Calculated properties

1. GaCrF6 [R-3, rhombohedral]: r²SCAN+U volume of the conventional unit cell (hexagonal axes) 278.6 Å³, number of atoms in the cell 24, volume per atom 11.61 Å³
2. InGaP2 [P3m1, trigonal]: r2SCAN meta-GGA unit cell volume 91.88 Å³, number of formula units Z 1, volume per atom 22.97 Å³
3. MgSc2HfO6 [R-3, rhombohedral]: SevenNet-l3i5 (machine-learned potential) unit cell volume (hexagonal axes, 30 atoms) 370.4 Å³, volume per atom 12.35 Å³
4. TiCu5Sb [P4/mmm, tetragonal]: PET-OMat-S (machine-learned potential) unit cell volume 107.4 Å³, number of atoms in the cell 7
5. Y3LuCu4C4 [I-42m, tetragonal]: DFT (PBEsol) conventional cell volume (24 atoms) 365.0 Å³
6. Cu2Au2TiO4 [P2_1/m, monoclinic]: r²SCAN+U unit cell volume (72 atoms) 879.1 Å³, volume per atom 12.21 Å³
7. HfNiGe [P-6m2, hexagonal]: PET-OMat-S (machine-learned potential) cell volume (3 atoms) 46.56 Å³, volume per atom 15.52 Å³
8. BaIn2P2 [R-3m, rhombohedral]: DFT-LDA unit cell volume (hexagonal axes, 15 atoms) 397.7 Å³
9. FePt3Ni2 [P2/m, monoclinic]: DFT (PBEsol) conventional cell volume (Z = 2) 156.4 Å³
10. ZrTiAg [P4/nmm, tetragonal]: r²SCAN-L conventional cell volume 115.2 Å³, number of formula units Z 2, volume per atom 19.19 Å³
11. Ra2BaBr6 [P-62m, hexagonal]: r²SCAN+rVV10 volume of the unit cell 313.7 Å³, number of atoms in the cell 9
12. TiW2 [Fmmm]: PET-MAD-S 1.6 (machine-learned potential) unit cell volume (Z = 4) 193.0 Å³
13. MgPdF4 [Cmmm, orthorhombic]: DFT (PBE) unit cell volume (Z = 2) 155.7 Å³
14. SrCaTa2O6 [Imm2, orthorhombic]: SevenNet-l3i5 (machine-learned potential) cell volume V 259.6 Å³, number of formula units Z 2
15. ZrRhZn [Cmcm, orthorhombic]: r2SCAN meta-GGA volume of the unit cell 201.7 Å³, number of atoms in the cell 12, volume per atom 16.81 Å³
16. GeSnO4 [Cmmm, orthorhombic]: SevenNet-l3i5 (machine-learned potential) cell volume V 133.8 Å³, number of formula units Z 2, volume per atom 11.15 Å³